First-principles data

crystal  space group  case  functional  remark  result  observed
monoclinic TlAgPSe3  P2_1/c, monoclinic  -  r²SCAN+rVV10  -  energy above the hull (EAH) 0.0 meV/atom; cohesion energy 3.15 eV per atom; density ρ 6.27 g/cm3; SOC-corrected formation energy -0.261 eV per atom  -
monoclinic Cs5Sb2Br12  C2/m, monoclinic  -  r²SCAN+rVV10  -  saturation magnetic polarisation J_s 0.012 T; spin polarization ratio at the Fermi level -32 %  -
orthorhombic NbCoPtAl  F222, orthorhombic  -  PBEsol  -  shear sound speed (polycrystalline) 2.263 km/s; Debye temperature from elastic wave velocities 313.8 K  -
V2BC  Amm2  -  MACE-MPA-0 (machine-learned potential)  -  wavenumber of the lowest-lying optical phonon at the Brillouin zone centre (negative if imaginary) 179.4 cm^-1  -
monoclinic Tl3La2DyTe6  C2/m, monoclinic  -  r²SCAN+rVV10  -  E_form -1.29 eV per atom  -
YPt9Sn2  P4/mmm  -  r2SCAN  -  Y 4d PDOS at E_F (states/eV/Y atom) 0.12; Pt 5d PDOS at E_F (states/eV/Pt atom) 0.52; Sn 5s PDOS at E_F (states/eV/Sn atom) 0.048; Sn 5p PDOS at E_F (states/eV/Sn atom) 0.12  -
BST50(110) [perovskite (100)]/silicon(100) junction  -  -  r²SCAN+rVV10  -  ideal work of separation 1.58 J/m2; smallest cross-interface atomic separation 1.71 Å  -
beryllium selenide (110)/cubic zinc sulfide (110) heterojunction  -  -  r²SCAN+rVV10  -  hole barrier from BeSe into ZnS 0.28 eV  -
orthorhombic La3PdZn3  Imm2, orthorhombic  -  r2SCAN  -  elastic stiffness constant C11 50.8 GPa; elastic stiffness constant C12 34.1 GPa; elastic stiffness constant C13 35.4 GPa; elastic stiffness constant C22 78.4 GPa; elastic stiffness constant C23 45.0 GPa; elastic stiffness constant C33 71.7 GPa  -
monoclinic Mn15CrO32  C2/m, monoclinic  -  r²SCAN+U  -  per-atom electron population of the occupied Mn(3d) states 4.8; Mn 3d-band center vs. VBM (occupied states) -3.96 eV; per-atom electron population of the occupied Cr(3d) states 3.9; Cr 3d-band center vs. VBM (occupied states) -2.76 eV; per-atom electron population of the occupied O(2p) states 4.8; O 2p-band center vs. VBM (occupied states) -2.94 eV  -
C13H9Fe2NO6S  P-1  -  r²SCAN+rVV10  -  nitrogen electric field gradient (V_zz) -5.37 ×10²¹ V/m²; N quadrupolar asymmetry parameter η_Q 0.07; unsigned quadrupole coupling constant (QCC) of N 2.65 MHz; highest ν_NQR(N) 2.04 MHz; sulfur electric field gradient (V_zz) 14.8 ×10²¹ V/m²; S quadrupolar asymmetry parameter η_Q 0.75  -
tetragonal Y2Pt2In (100) surface  P4/mbm, tetragonal  slab thickness = 15.4 Å  SCAN+rVV10  doubtful: it includes the strain energy of another functional's geometry  surface energy σ 1.69 J/m2  -
triclinic C4H14CaN2O7  P-1, triclinic  -  r²SCAN+rVV10  -  modulus of rigidity 7.0 GPa; modulus of elasticity 18.5 GPa; Poisson ratio (ν) 0.32; density ρ 1.62 g/cm3; bulk modulus 15.2 GPa; elastic anisotropy (universal index) 2.4  -
tetragonal Fe2As (001) surface  P4/nmm, tetragonal  FeAs-terminated, with 2 Fe beneath  r2SCAN  -  perpendicular relaxation of the outermost arsenic atoms away from the slab's central plane 0.12 Å; perpendicular relaxation of the outermost iron atoms away from the slab's central plane -0.07 Å  -
orthorhombic Ag3TcCl8  C222, orthorhombic  -  r²SCAN+rVV10  -  on-site magnetic moment m_Tc 1.96 μB  -
monoclinic C2H6KO6P  P2_1/c, monoclinic  -  r²SCAN+rVV10  -  computed electronic band gap 5.68 eV  -
orthorhombic NbSi2  Cmcm, orthorhombic  -  r2SCAN  -  E_form -0.40 eV per atom  NbSi2 (P6222): formation enthalpy -32.1 kcal/mol, or -0.464 eV/atom (298 K)
nickel disilicide (111)/palladium(II) selenide (100) junction  -  -  r²SCAN+rVV10  this method failed a lab check: work of separation  ideal work of separation 1.73 J/m2  -
amorphous Sc0.7Ca0.3O1.35 on Si  -  -  r²SCAN with hybrid band edges  a learned potential made the glass; this method failed its lab check  electron barrier from Si into Sc0.7Ca0.3O1.35 1.693 eV; hole barrier from Si into Sc0.7Ca0.3O1.35 2.948 eV  -
tetragonal MnNi2Ir  P4/mmm, tetragonal  -  r2SCAN  -  Mn 3d PDOS at E_F (states/eV/Mn atom) 0.61; Ni 3d PDOS at E_F (states/eV/Ni atom) 0.77; Ir 5d PDOS at E_F (states/eV/Ir atom) 1.12  -
SrY6OsBr12  R-3  -  r2SCAN  -  T_C 39 K; mean-field critical temperature 177 K; Weiss temperature 170 K; spin wave (SW) bandwidth W_SW 336 meV  -
tetragonal TiSnO4  P-42_1m, tetragonal  -  HSE06  -  computed electronic band gap 3.49 eV  -
tetragonal CaAu5In  I-4m2, tetragonal  -  r2SCAN  -  interband ε_2 averaged over 800–2500 nm 43  -
TaW3B4  Pmm2  -  r2SCAN  -  ħω_p 6.33 eV; Fermi velocity v_F (rms) 7.23 ×10⁵ m/s; ρ_0 × λ 9.43 ×10⁻¹⁶ Ω m²; minimum plasma frequency 5.87 eV; maximum plasma frequency 6.92 eV; resistivity × MFP along the best axis 7.36 ×10⁻¹⁶ Ω m²  -
cubic Pb2ZnWO6  Fm-3m, cubic  -  PET-OMat-S (machine-learned potential)  -  wavenumber of the lowest-lying optical phonon at the Brillouin zone centre (negative if imaginary) -144.7 cm^-1  -
tetragonal InGaBi2  I-42d, tetragonal  -  HSE06  -  computed E_gap with SO coupling 0.00 eV  -
orthorhombic Ca2Ir2Al  Immm, orthorhombic  under uniaxial strain of -0.75% in the [001] direction  SCAN+rVV10  -  density of states N(E) averaged over approximately E_F ± 0.2 eV 0.429 states/eV per atom  -
orthorhombic Rb2BeGeSe4  Fddd, orthorhombic  -  r²SCAN+rVV10  -  splitting of the top two valence bands 0.00 eV  -
monoclinic Sc2AlIn3Te8  C2/m, monoclinic  -  PET-MAD-S 1.6 (machine-learned potential)  -  volume 32.7 Å3/atom  -
rhombohedral Cs3Tl2Cl9 (01-12) surface  R-3c, rhombohedral  terminated by half a layer of CsCl, with 2 Cl beneath  r²SCAN+rVV10  -  perpendicular relaxation of the outermost chlorine atoms away from the slab's central plane -0.03 Å; perpendicular relaxation of the outermost cesium atoms away from the slab's central plane -0.25 Å  -
tetragonal FeNiCu  P4/nmm, tetragonal  -  r2SCAN  -  Fe 3d PDOS at E_F (states/eV/Fe atom) 0.79; Ni 3d PDOS at E_F (states/eV/Ni atom) 0.92; Cu 3d PDOS at E_F (states/eV/Cu atom) 0.17  -
monoclinic Y2(CN2)3  C2/m, monoclinic  T = 600 K  r2SCAN  -  median mean free path of heat-carrying phonons 17 nm; median group speed of heat-conducting phonon modes 3.5 km/s; median lifetime of heat-carrying phonons 3.9 ps  -